Calculated properties

## rhombohedral perovskite barium cerium oxide
r²SCAN results
main component Vzz of the EFG tensor at Ba: 8.85 ×10²¹ V/m²
EFG asymmetry (Ba): 0.00
abs(CQ) for Ba: 50.5 MHz
Ba NQR frequency ν_NQR (highest line): 25.3 MHz
main component Vzz of the EFG tensor at Ce: 6.03 ×10²¹ V/m²
EFG asymmetry (Ce): 0.00

## RbNaTaBr6 (space group P-31c, #163)
r2SCAN+rVV10 results
main component Vzz of the EFG tensor at Br: 20.9 ×10²¹ V/m²
EFG asymmetry (Br): 0.35
abs(CQ) for Br: 156 MHz
Br NQR frequency ν_NQR (highest line): 79.8 MHz

## CaPtAl2 (space group R3m, #160)
r²SCAN results
main component Vzz of the EFG tensor at Ca: -2.97 ×10²¹ V/m²
EFG asymmetry (Ca): 0.00
abs(CQ) for Ca: 2.93 MHz
Ca NQR frequency ν_NQR (highest line): 0.628 MHz

## Ba2Ag4Ga3Al (space group P-4m2, #115)
r²SCAN results
main component Vzz of the EFG tensor at Ba: -0.64 ×10²¹ V/m²
EFG asymmetry (Ba): 0.15
abs(CQ) for Ba: 3.64 MHz
Ba NQR frequency ν_NQR (highest line): 1.83 MHz
main component Vzz of the EFG tensor at Al: -1.51 ×10²¹ V/m²
EFG asymmetry (Al): 0.00

## K2LiMnCl6 (space group P-3m1, #164)
r2SCAN+U+rVV10 results
main component Vzz of the EFG tensor at K: 0.68 ×10²¹ V/m²
EFG asymmetry (K): 0.00
abs(CQ) for K: 0.990 MHz
K NQR frequency ν_NQR (highest line): 0.495 MHz
main component Vzz of the EFG tensor at Li: 0.05 ×10²¹ V/m²
EFG asymmetry (Li): 0.00

## ScTaGa (space group P4/nmm, #129)
r²SCAN results
main component Vzz of the EFG tensor at Sc: -2.38 ×10²¹ V/m²
EFG asymmetry (Sc): 0.00
abs(CQ) for Sc: 12.7 MHz
Sc NQR frequency ν_NQR (highest line): 2.72 MHz
main component Vzz of the EFG tensor at Ta: -1.96 ×10²¹ V/m²
EFG asymmetry (Ta): 0.00

## Ca8Ir2Pd (space group Cm, #8)
r²SCAN results
main component Vzz of the EFG tensor at Pd: -4.49 ×10²¹ V/m²
EFG asymmetry (Pd): 0.84
abs(CQ) for Pd: 71.7 MHz
Pd NQR frequency ν_NQR (highest line): 19.5 MHz

## La2Rh4Ge3P (space group P-4m2)
r²SCAN results
main component Vzz of the EFG tensor at La: -1.62 ×10²¹ V/m²
EFG asymmetry (La): 0.70
abs(CQ) for La: 8.07 MHz
La NQR frequency ν_NQR (highest line): 1.64 MHz
main component Vzz of the EFG tensor at P: -3.52 ×10²¹ V/m²
EFG asymmetry (P): 0.00

## Sc2RuGeSi (space group C2/m, #12)
r²SCAN results
main component Vzz of the EFG tensor at Ru: 3.75 ×10²¹ V/m²
EFG asymmetry (Ru): 0.42
abs(CQ) for Ru: 41.7 MHz
Ru NQR frequency ν_NQR (highest line): 12.1 MHz
main component Vzz of the EFG tensor at Ge: 8.92 ×10²¹ V/m²
EFG asymmetry (Ge): 0.02

## MgAuZn (space group P-62m, #189)
r²SCAN results
main component Vzz of the EFG tensor at Mg: 0.44 ×10²¹ V/m²
EFG asymmetry (Mg): 0.58
abs(CQ) for Mg: 2.11 MHz
Mg NQR frequency ν_NQR (highest line): 0.600 MHz
main component Vzz of the EFG tensor at Zn: -2.38 ×10²¹ V/m²
EFG asymmetry (Zn): 0.33

## C14H14CdN4O4 (space group Iba2)
r2SCAN+rVV10 results
main component Vzz of the EFG tensor at Cd: -8.34 ×10²¹ V/m²
EFG asymmetry (Cd): 0.73

## BaSrNiGa (space group R3m, #160)
r2SCAN+rVV10 results
main component Vzz of the EFG tensor at Ba: -9.47 ×10²¹ V/m²
EFG asymmetry (Ba): 0.00
abs(CQ) for Ba: 54.1 MHz
Ba NQR frequency ν_NQR (highest line): 27.0 MHz
main component Vzz of the EFG tensor at Sr: -1.73 ×10²¹ V/m²
EFG asymmetry (Sr): 0.00

## Ca2WN3 (space group P-1)
r²SCAN results
main component Vzz of the EFG tensor at W: -27.1 ×10²¹ V/m²
EFG asymmetry (W): 0.52

## MgGa2Se2S2 (space group R-3m)
r2SCAN+rVV10 results
main component Vzz of the EFG tensor at Mg: 0.101 ×10²¹ V/m²
EFG asymmetry (Mg): 0.00
abs(CQ) for Mg: 0.485 MHz
Mg NQR frequency ν_NQR (highest line): 0.146 MHz
main component Vzz of the EFG tensor at Ga: -7.55 ×10²¹ V/m²
EFG asymmetry (Ga): 0.00

## sibirskite (CaBO2(OH))
r²SCAN results
main component Vzz of the EFG tensor at Ca: -1.94 ×10²¹ V/m²
EFG asymmetry (Ca): 0.51
abs(CQ) for Ca: 1.91 MHz
Ca NQR frequency ν_NQR (highest line): 0.399 MHz
main component Vzz of the EFG tensor at H: 2.33 ×10²¹ V/m²
EFG asymmetry (H): 0.14

## Cm2Ti2O5S2 (space group I4/mmm)
r²SCAN results
main component Vzz of the EFG tensor at Ti: 2.67 ×10²¹ V/m²
EFG asymmetry (Ti): 0.00
abs(CQ) for Ti: 16.0 MHz
Ti NQR frequency ν_NQR (highest line): 3.42 MHz
main component Vzz of the EFG tensor at S: 1.22 ×10²¹ V/m²
EFG asymmetry (S): 0.01

## C14H10ClN3O4 (space group P-1)
r2SCAN+rVV10 results
main component Vzz of the EFG tensor at Cl: 34.9 ×10²¹ V/m²
EFG asymmetry (Cl): 0.11
abs(CQ) for Cl: 68.9 MHz
Cl NQR frequency ν_NQR (highest line): 34.5 MHz

## LaYSi3 (space group Cmcm, #63)
r²SCAN results
main component Vzz of the EFG tensor at La: -3.03 ×10²¹ V/m²
EFG asymmetry (La): 0.24
abs(CQ) for La: 15.1 MHz
La NQR frequency ν_NQR (highest line): 3.22 MHz
main component Vzz of the EFG tensor at Y: -0.42 ×10²¹ V/m²
EFG asymmetry (Y): 0.96

## Ba2ZnGa5 (space group Cmcm, #63)
r²SCAN results
main component Vzz of the EFG tensor at Zn: 9.13 ×10²¹ V/m²
EFG asymmetry (Zn): 0.86
abs(CQ) for Zn: 26.9 MHz
Zn NQR frequency ν_NQR (highest line): 7.28 MHz

## Sc3Ni2Si4 (space group C2/m, #12)
r²SCAN results
main component Vzz of the EFG tensor at Ni: 2.03 ×10²¹ V/m²
EFG asymmetry (Ni): 0.47
abs(CQ) for Ni: 7.95 MHz
Ni NQR frequency ν_NQR (highest line): 4.12 MHz

## Na2HfTe3 (space group C2/m, #12)
r2SCAN+rVV10 results
main component Vzz of the EFG tensor at Hf: -2.91 ×10²¹ V/m²
EFG asymmetry (Hf): 0.04
abs(CQ) for Hf: 237 MHz
Hf NQR frequency ν_NQR (highest line): 50.8 MHz

## MnNi3Pt12 (space group P4/mmm, #123)
r²SCAN results
main component Vzz of the EFG tensor at Mn: -0.07 ×10²¹ V/m²
EFG asymmetry (Mn): 0.00
abs(CQ) for Mn: 0.548 MHz
Mn NQR frequency ν_NQR (highest line): 0.165 MHz

## Ni2PdPt (space group Cmmm)
r²SCAN results
main component Vzz of the EFG tensor at Ni: 1.96 ×10²¹ V/m²
EFG asymmetry (Ni): 0.01
abs(CQ) for Ni: 7.70 MHz
Ni NQR frequency ν_NQR (highest line): 3.85 MHz
EFG asymmetry (Pd): 0.88

## Y2Pt6Sn (space group C2/m)
r²SCAN results
main component Vzz of the EFG tensor at Y: 3.82 ×10²¹ V/m²
EFG asymmetry (Y): 0.01
main component Vzz of the EFG tensor at Sn: -15.3 ×10²¹ V/m²
EFG asymmetry (Sn): 0.11

## CsNiPdF6 (space group C2, #5)
r2SCAN+U results
main component Vzz of the EFG tensor at Cs: -13.6 ×10²¹ V/m²
EFG asymmetry (Cs): 0.23
abs(CQ) for Cs: 1.13 MHz
Cs NQR frequency ν_NQR (highest line): 0.241 MHz
main component Vzz of the EFG tensor at Ni: 2.42 ×10²¹ V/m²
EFG asymmetry (Ni): 0.04

## Cs3LiIrO4 (space group C2/c)
r²SCAN results
main component Vzz of the EFG tensor at Li: -0.159 ×10²¹ V/m²
EFG asymmetry (Li): 0.05
abs(CQ) for Li: 0.154 MHz
Li NQR frequency ν_NQR (highest line): 0.077 MHz

## La2Pd3Zn2 (space group Cmcm, #63)
r²SCAN results
main component Vzz of the EFG tensor at Zn: -1.62 ×10²¹ V/m²
EFG asymmetry (Zn): 0.07
abs(CQ) for Zn: 4.77 MHz
Zn NQR frequency ν_NQR (highest line): 1.43 MHz

## CuAl (space group C2/m, #12)
r²SCAN results
main component Vzz of the EFG tensor at Cu: -0.38 ×10²¹ V/m²
EFG asymmetry (Cu): 0.77
abs(CQ) for Cu: 2.00 MHz
Cu NQR frequency ν_NQR (highest line): 1.09 MHz
main component Vzz of the EFG tensor at Al: -0.49 ×10²¹ V/m²
EFG asymmetry (Al): 0.01

## Ba2AgAl7 (space group P-4m2, #115)
r²SCAN results
main component Vzz of the EFG tensor at Ba: -2.91 ×10²¹ V/m²
EFG asymmetry (Ba): 0.80
abs(CQ) for Ba: 16.6 MHz
Ba NQR frequency ν_NQR (highest line): 9.14 MHz
main component Vzz of the EFG tensor at Ag: -3.03 ×10²¹ V/m²
EFG asymmetry (Ag): 0.00

## YMn4S8 (space group R-3m, #166)
r²SCAN results
main component Vzz of the EFG tensor at Y: -6.31 ×10²¹ V/m²
EFG asymmetry (Y): 0.00

## Rb3BAsP (space group Cc, #9)
r2SCAN+rVV10 results
main component Vzz of the EFG tensor at B: -2.76 ×10²¹ V/m²
EFG asymmetry (B): 0.01
abs(CQ) for B: 2.71 MHz
B NQR frequency ν_NQR (highest line): 1.35 MHz
main component Vzz of the EFG tensor at As: -1.70 ×10²¹ V/m²
EFG asymmetry (As): 0.61

## Ca2Zn (space group I4/mmm, #139)
r²SCAN results
main component Vzz of the EFG tensor at Ca: 0.24 ×10²¹ V/m²
EFG asymmetry (Ca): 0.00
abs(CQ) for Ca: 0.235 MHz
Ca NQR frequency ν_NQR (highest line): 0.050 MHz
main component Vzz of the EFG tensor at Zn: -0.25 ×10²¹ V/m²
EFG asymmetry (Zn): 0.00